Compound, Space group, Method, Result
chalcopyrite MgSnSb2, -, B1WC, calculated bandgap energy 0.98 eV
Ba2ZnHfS5 (barium zinc hafnium sulfide), "Cmc21, #36", r2SCAN+rVV10, phonon free energy F_ph(50 K) 32 meV/atom; phonon free energy F_ph(100 K) 28 meV/atom; phonon free energy F_ph(200 K) 8 meV/atom; phonon free energy F_ph(298 K) -22 meV/atom; phonon free energy F_ph(600 K) -157 meV/atom; phonon free energy F_ph(1000 K) -396 meV/atom
cubic GaSb(110)/orthorhombic CrSBr(001) interface, -, r2SCAN+rVV10, work of interfacial separation 0.19 J/m^2; shortest nearest-neighbor distance across the interface 3.80 angstrom; dipole potential step across the interface -0.93 eV
rhombohedral CrI3(0001)/hexagonal CdS(10-10) interface, -, r2SCAN+rVV10, work of interfacial separation 0.27 J/m^2; shortest nearest-neighbor distance across the interface 3.46 angstrom; dipole potential step across the interface -0.55 eV